First-principles data

Within r2SCAN+rVV10, Pmmn CuTe(001) on F-43m BeSe(110) (remark: this method failed a lab check: work of separation) is found to have a work of separation of 0.219 J/m².
InAu<sub>3</sub>Mg (#11) was studied in DFT (r2SCAN), where its mean Mg Bader volume equals 5.9 Å3, its mean Au Bader volume equals 25.1 Å3 and its mean In Bader volume equals 20.2 Å3.
Within B1WC, C<sub>8</sub>H<sub>12</sub>S<sub>4</sub> (#2) (external pressure of 4.5 GPa) is found to have a calculated min. direct gap of 2.585 eV.
Within r2SCAN+rVV10, Al<sub>2</sub>Mg<sub>2</sub>S<sub>5</sub> (#164) is found to have a 3p orbital population per Al atom (occupied states) of 1.6, a 3p orbital population per S atom (occupied states) of 5.0 and a barycentre of the filled part of the S 3p band referenced to the valence band edge E<sub>v</sub> of -2.69 eV.
Within hybrid DFT (HSE06), Cl on Se's site in InSiSe3 (P-31m) (remark: further charges may be stable) is found to have a (+/0) charge transition level above the VBM of 1.62 eV and a (+/0) charge transition level below the CBM of 0.01 eV.
Within DFT (r2SCAN), RhLaGe<sub>3</sub> (#107) is found to have a D<sub>calc</sub> of 7.69 g/cm^3, a formation energy with respect to competing phases of -54 meV per atom, an atomization energy per atom of 5.00 eV atom⁻¹ and a N(E<sub>F</sub>) of 0.31 per eV per atom.
Within DFT (r2SCAN), CrLi<sub>4</sub>SbPo<sub>2</sub>O<sub>12</sub> (#1) is found to have an effective hole mass 9° away from the [110] direction of 4.0 m0, an effective hole mass 13° away from the [1−10] direction of 5.7 m0 and a hole effective mass m<sub>h</sub>* at 3° from the (001) normal of 23 m0.
Within hybrid DFT (HSE06), a configurationally random alloy of La<sub>3</sub>Nb<sub>0.7</sub>Sb<sub>0.3</sub>O<sub>7</sub> (#63) (remark: The cell didn't keep the structure that is given, since the atoms of one kind of site moved 0.17 Å together, so its values are those of a distorted form) is found to have a calculated VBM–CBM gap of 4.6 eV.
KNN (#99) (superlattice with 2/2 periodicity) was studied in hybrid DFT (HSE06), where its calculated VBM–CBM gap equals 2.9 eV.
amorphous Si58Al33B9 oxide was studied in r2SCAN+rVV10 (remark: a learned potential made the glass), where its κ<sub>min</sub> (Cahill-Pohl, 300 K) equals 1.1 W/(m·K), its Cahill-Pohl minimum thermal conductivity at high temperature equals 1.3 W/(m·K), its speed of sound (longitudinal) equals 6.19 km s⁻¹ and its shear wave speed equals 3.65 km s⁻¹.
Pd<sub>3</sub>B (#182) was studied in DFT (r2SCAN), where its L* (CIELAB colour) equals 80, its a* value equals 0.00, its CIELAB b* equals 6 and its C*<sub>ab</sub> equals 6.
Ag2CuPSe4 (I-4) was studied in r2SCAN + spin-orbit coupling (remark: The undoped crystal's own electrons and holes change the coefficient by 10 μV/K or more up to 10¹⁸ per cm³ at 600 K and up to 10¹⁹ at 900 K, and the second set's often at heavier doping and lower temperature too. Those values, of which some even have their sign reversed, hang on the gap, and on giving electrons and holes the same relaxation time. r2SCAN usually makes a gap too narrow. HSE06 gives these bands a gap of 1.22 eV), where its intrinsic charge-carrier density (n<sub>i</sub>, 600 K) equals 1.1e+17 cm⁻³ and its intrinsic charge-carrier density (n<sub>i</sub>, 900 K) equals 1.7e+18 cm⁻³.
Within r2SCAN+U, LaCoAsO6 (C2) is found to have an average volume per atom of 12 A^3/atom.
Within hybrid DFT (HSE06), PdLi<sub>2</sub>O<sub>2</sub> (#71) is found to have a calculated VBM–CBM gap of 3.2 eV.
Within DFT (r2SCAN), InAu<sub>6</sub>Ba<sub>2</sub>Si (#166) is found to have a principal EFG component V<sub>zz</sub> at the Ba site of -1.46 ×10²¹ V/m², a η<sub>Q</sub>(Ba) of 0.00, a magnitude of the Ba quadrupole coupling constant of 8.36 MHz, a highest Ba NQR frequency of 4.18 MHz, a principal EFG component V<sub>zz</sub> at the In site of -7.12 ×10²¹ V/m² and a η<sub>Q</sub>(In) of 0.00.
Within r2SCAN+rVV10, W<sub>7</sub>Sn<sub>4</sub>S<sub>14</sub>Cl<sub>8</sub> (#143) is found to have an average volume per atom of 23 A^3/atom.